compound & space group & system & functional & remark & result \\
\hline
Ni4IrGa5 & P4/mmm & - & r2SCAN & - & cell volume per atom 12 A^3/atom \\
hexagonal SrPtAs & P6$_3$/mmc & - & r2SCAN & - & ρλ along the worst axis 79.1 ×10⁻¹⁶ Ω m² \\
monoclinic Zn$_2$Si$_2$SbAs$_3$ & C2 & - & strained cells' stresses (r2SCAN+rVV10) & - & P-wave modulus (AMSET input) 133 GPa \\
HfTiC2 & Pmmn & - & HSE06 & doubtful: it includes the strain energy of another functional's geometry & formation energy from the elements -1.0 eV/atom \\
CoZn2Si & P63/mmc & - & r2SCAN & - & ρλ along the worst axis 54.8 ×10⁻¹⁶ Ω m² \\
tetragonal Zr$_3$TiO$_8$ & I$\bar{4}$2m & missing O atom (v$_{\mathrm{O}}$), 8i site at (0.21, 0.21, 0.16) & r2SCAN with HSE06 band edges & further charges may be stable & transition level ε(2+/0) measured from the VBM 4.04 eV; transition level ε(2+/0) measured down from the CBM 1.09 eV \\
orthorhombic BaSrSi$_2$N$_4$ & Cmc2$_1$ & - & r2SCAN+rVV10 & - & magnetization M 0.0 μB per atom \\
cubic TiFeIrSn & F$\bar{4}$3m & - & r2SCAN & - & λ$_{dip}$ (reflectance) 490 nm; reflectance at the local minimum of the reflection spectrum 45 % \\
PtP$_2$(100) deposited on BaSnO$_3$(100) & - & - & r2SCAN+rVV10 & - & ideal work of separation 2.50 J m-2; shortest film–substrate distance 1.59 Å; interfacial dipole energy 1.45 eV \\
trigonal Co$_2$AlSi$_2$ & P$\bar{3}$m1 & As at infinite dilution & r2SCAN & it replaces Si; with a chemical potential of -0.2 eV for the replaced atom & enthalpy of solution from the pure element 0.83 eV \\
CoCuAg8 & Cmmm & - & r2SCAN & not the ground state & minimum optical phonon frequency ω$_{min}$ at the Γ point (imaginary modes negative) 67.49 cm-1 \\
monoclinic Fr$_3$CoO$_3$ & P2$_1$/m & - & r2SCAN+U+rVV10 & - & largest sphere-integrated spin magnetic moment 2.65 μ_B \\
cubic Nb$_2$Ru$_6$B & Fm$\bar{3}$m & - & PET-OMat-S (machine-learned potential) & - & bulk modulus B$_0$ 266 GPa \\
monoclinic ZnGa$_4$Sn & C2/m & - & r2SCAN & - & mean net atomic charge of Zn from Bader analysis -0.06 e; mean net atomic charge of Ga from Bader analysis -0.02 e; mean net atomic charge of Sn from Bader analysis 0.12 e \\
monoclinic Mg$_3$In$_2$F$_8$ & C2/m & - & r2SCAN+rVV10 & - & number of 5s electrons per indium atom in filled states 1.8; VBM-referenced center of mass of the occupied In 5s partial DOS -1.56 eV; number of 5p electrons per indium atom in filled states 0.5; VBM-referenced center of mass of the occupied In 5p partial DOS -3.29 eV; number of 2p electrons per fluorine atom in filled states 5.8; VBM-referenced center of mass of the occupied F 2p partial DOS -4.90 eV \\
Fr2Mg2Te3 & C2/m & - & r2SCAN+rVV10 & - & m$_e$* 0.24 m₀ \\
hexagonal calcium ruthenium trioxide (CaRuO$_3$) & P6$_3$22 & - & r2SCAN & - & magnetization M 0.0 μB per atom \\
orthorhombic Ti$_3$Rh$_2$Pt & Cmmm & - & r2SCAN & - & size of the spin moment per titanium atom with spin-orbit interaction included 0.43 μ_B \\
monoclinic LaAl$_3$O$_6$ & C2/c & - & r2SCAN & - & number of 5d electrons per lanthanum atom in filled states 1.1; VBM-referenced center of mass of the occupied La 5d partial DOS -2.34 eV; number of 4f electrons per lanthanum atom in filled states 0.2; VBM-referenced center of mass of the occupied La 4f partial DOS -1.61 eV; number of 3p electrons per aluminum atom in filled states 0.7; VBM-referenced center of mass of the occupied Al 3p partial DOS -3.03 eV \\
triclinic FeSnF$_6$ & P$\bar{1}$ & - & r2SCAN+U and HSE06 & - & ε$_{inf}$ 2.19; ionic dielectric constant 3.21; refractive index 1.48; optical birefringence 0.014; R (below E$_g$) 0.037; optical polarizability 7.45 Å³ per formula unit \\
cubic Cu$_4$ZnSn & F$\bar{4}$3m & - & PET-MAD-S 1.6 (machine-learned potential) & - & isotropic shear modulus μ (Hill approximation) 42.33 GPa; Young's modulus (Voigt–Reuss–Hill average) 113.2 GPa; elastic tensor component C$_{11}$ 162.2 GPa; elastic tensor component C$_{12}$ 93.17 GPa; elastic tensor component C$_{44}$ 48.51 GPa; VRH Poisson's ratio 0.338 \\
tetragonal Rh$_4$Zn$_2$SnSi & P4/mmm & - & r2SCAN & - & calculated E$_{gap}$ with SO coupling 0.00 eV \\
tetragonal K$_2$SeI$_4$ & I4/mmm & - & LDA & - & minimum optical phonon frequency ω$_{min}$ at the Γ point (imaginary modes negative) 32.19 cm-1; ⟨ε$_∞$⟩ 5.231; isotropically averaged refractive index n(λ → ∞) 2.287 \\
NiAs-type niobium monosulfide & - & - & HSE06 & - & calculated energy gap 0.0 eV \\